DFT results

formula & space group & method & result \\
\hline
Sn5Ge10Si & P3m1 & GFN1-xTB (tight binding) & volume of the unit cell 426.7 Å³; number of formula units Z 1 \\
Sr2CaAuN & P4/mmm & r2SCAN+rVV10 & volume of the unit cell (Z = 1) 126.7 Å³ \\
Pb3FeTa2O9 & Cm & PBE+U & volume of the unit cell 422.4 Å³; number of formula units Z 2; volume per atom 14.08 Å³ \\
Cu3TeS3Cl & R3m & r2SCAN & volume of the unit cell (hexagonal axes) 480.4 Å³; number of formula units Z 3; volume per atom 20.02 Å³ \\
PdPtSbBi & P3m1 & PBEsol & volume of the unit cell (4 atoms) 85.53 Å³ \\
SbSiTe3 & R-3 & r2SCAN+rVV10 & volume of the unit cell (hexagonal axes, 30 atoms) 977.4 Å³ \\
Sc6NiRu2Ir3 & C2/m & CHGNet 0.3.0 (machine-learned potential) & volume of the unit cell 399.3 Å³; number of atoms in the cell 24 \\
ScNbSn4 & I422 & MACE-MPA-0 (machine-learned potential) & volume of the unit cell (Z = 2) 284.6 Å³; volume per atom 23.72 Å³ \\
NaBiSn2O6 & P4mm & PBE & volume of the unit cell (10 atoms) 140.1 Å³; volume per atom 14.01 Å³ \\
CuNbVO6 & P1 & MACE-MPA-0 (machine-learned potential) & volume of the unit cell (9 atoms) 127.7 Å³ \\
MnRhPdSn & F-43m & r2SCAN & volume of the unit cell 252.5 Å³; number of formula units Z 4 \\
LuMgNi4Sn2 & R-3m & r2SCAN & volume of the unit cell (hexagonal axes, Z = 3) 364.6 Å³ \\
Sr3PdSb2 & Pnma & r2SCAN & volume of the unit cell (24 atoms) 771.8 Å³; volume per atom 32.16 Å³ \\
NaYS2 & R-3m & r2SCAN & volume of the unit cell (hexagonal axes, 12 atoms) 271.9 Å³ \\
AgCu4Ta3O12 & P-1 & r2SCAN+U & volume of the unit cell 216.8 Å³; number of atoms in the cell 20 \\
SrLuZn2Ga2 & P-3m1 & r2SCAN & volume of the unit cell 129.8 Å³; number of formula units Z 1 \\
Na2MgMn3O8 & R-3m & PBE & volume of the unit cell (hexagonal axes) 468.3 Å³; number of atoms in the cell 42 \\
FeCo2P & I-4 & r2SCAN & volume of the unit cell 351.0 Å³; number of formula units Z 8 \\
FeTi2O6 & P42/mnm & r2SCAN+U & volume of the unit cell 186.8 Å³; number of atoms in the cell 18 \\
MgCdSe2 & I-42d & PET-OMat-S (machine-learned potential) & volume of the unit cell 453.7 Å³; number of formula units Z 4; volume per atom 28.36 Å³ \\
Rb3Sn2O3Br & P-3m1 & r2SCAN+rVV10 & volume of the unit cell 232.6 Å³; number of formula units Z 1 \\
PbZr2TiO8 & P2 & r2SCAN & volume of the unit cell (Z = 1) 146.0 Å³ \\
Co4Fe3Ni & P-4m2 & HSE06 & volume of the unit cell (Z = 1) 93.86 Å³; volume per atom 11.73 Å³ \\
Pb3ZrTi2O9 & P4/mmm & PBE & volume of the unit cell (15 atoms) 199.2 Å³ \\
CdZn2S3 & Cc & r2SCAN+rVV10 & volume of the unit cell (24 atoms) 505.4 Å³ \\
NaSnBi & P63mc & r2SCAN & volume of the unit cell (Z = 2) 199.9 Å³; volume per atom 33.31 Å³ \\
Mn3Ta2O8 & I41/a & r2SCAN+U & volume of the unit cell (104 atoms) 1249 Å³ \\
ordered Cd0.8Mg0.2S & I-4m2 & r2SCAN & volume of the unit cell (20 atoms) 497.0 Å³ \\
SrZnOS & Cmcm & PBEsol & volume of the unit cell (16 atoms) 273.9 Å³ \\
FeO2 & P-1 & r2SCAN & volume of the unit cell 105.6 Å³; number of formula units Z 4 \\
SnGe3S4 & R3 & r2SCANh & volume of the unit cell (hexagonal axes) 582.5 Å³; number of formula units Z 3; volume per atom 24.27 Å³ \\
KLi2Sb & Pmmn & AM05 & volume of the unit cell 220.5 Å³; number of atoms in the cell 8 \\